r²SCAN gives Mg3Zn3STe5 in P3m1 a unit-cell volume of 349.9 Å³ and a number of atoms in the cell of 12.
r²SCAN gives Hf₆RuS in P1̄ a unit-cell volume of 161.8 Å³, a number of formula units Z of 1 and a volume per atom of 20.23 Å³.
r²SCAN gives Ba₆CaNi₂W₃O₁₈ in I4/m a unit-cell volume of 822.6 Å³ and a number of atoms in the cell of 60.
r²SCAN predicts that Li₄EuP₂ in R3̄m has a unit-cell volume (hexagonal axes, 21 atoms) of 360.6 Å³ and a volume per atom of 17.17 Å³.